According to r2SCAN+rVV10, glassy Ta21.9La9.4O68.8 (remark: a learned potential made the glass) has a minimum thermal conductivity at 300 K (Cahill-Pohl model) of 0.76 W/mK, a Cahill–Pohl κ_min in the high-temperature limit of 0.81 W/mK, a longitudinal acoustic (LA) sound velocity vLA of 4.16 km s⁻¹ and a transverse sound velocity of 2.18 km s⁻¹.

According to r2SCAN0, LiBa4Ga5Se12 in P-421c has a calculated direct band gap of 3.92 eV.

According to r2SCAN+rVV10, RbCuPaTe4 in P21/m has a ħω_p of 2.07 eV, a √⟨v_F²⟩ of 5.67 ×10⁵ m/s, a λ × ρ0 of 67.5 ×10⁻¹⁶ Ω m², a smallest principal plasma frequency of 0.06 eV, a maximum plasma frequency of 3.58 eV and a resistivity–mean free path product along the best axis of 22.5 ×10⁻¹⁶ Ω m².

At the HSE06 hybrid DFT level, a tantalum dopant on a zirconium site (site 2 of 3) in Zr3TiSb2As2 in P3m1 (1 in 12) shows a DOS within ~0.4 eV of EF of 0.262 states/eV per atom.

According to r2SCAN+rVV10 with HSE06 band edges, a niobium dopant on a tin site in 2H-SnS2 in P-3m1 has a donor level (1+/0) above Ev of 1.23 eV, a donor ionization energy (1+/0) of 1.09 eV, an acceptor ionization energy (0/1−) of 2.08 eV and an acceptor level (0/1−) below Ec of 0.24 eV.

According to r2SCANh, Zn16PbSn7Si8P32 in I-4 has a ΔEf of -0.33 eV/atom.

According to r2SCAN meta-GGA, KNaGdTaO5 in P4/nmm (at 300 K) has a lattice thermal conductivity (kL) of 2.5 W/mK, a lattice contribution to thermal conductivity in the isotopically pure limit of 2.5 W/mK, a phonon thermal conductivity for a grain size of 100 nm of 1.9 W/mK, a lattice thermal diffusivity of 1.1 mm²/s, an isochoric volumetric heat capacity of 2.29 MJ/(m³ K) and a heat-capacity-weighted anharmonic linewidth-to-frequency ratio in percent of 5.2.

At the r2SCAN+rVV10 level, MoGe2(101) [Pnma] on top of NbAs(001) [I41md] shows a shortest interatomic distance across the interface of 2.52 angstrom.

At the HSE06 hybrid DFT level, Ir8Si3Ge in Pm shows a calculated energy band gap of 0.00 eV.

According to HSE06 + SOC, an In0.5625Al0.4375As0.3125P0.6875/InxAl1−xAs (x = 0.875) heterostructure, (001) orientation, at the in-plane lattice constant of InP has an Ec(second layer) - Ec(first layer) of -0.725 eV, an Ev(first layer) - Ev(second layer) of -0.475 eV, a calculated bandgap of the first layer of 1.800 eV and a calculated bandgap of the second layer of 0.600 eV.

According to r2SCAN meta-GGA, monoclinic ZrO2 has an elastic stiffness constant C44 of 86.1 GPa, an elastic stiffness constant C55 of 88.7 GPa, an elastic stiffness constant C66 of 129 GPa, an elastic stiffness constant C15 of 47.6 GPa, an elastic stiffness constant C25 of -5.8 GPa and an elastic stiffness constant C35 of 9.1 GPa.

At the r2SCAN meta-GGA level, ordered Ba2.5Sr0.5Ga2 in C2/m shows an elastic stiffness constant C46 of 2.9 GPa.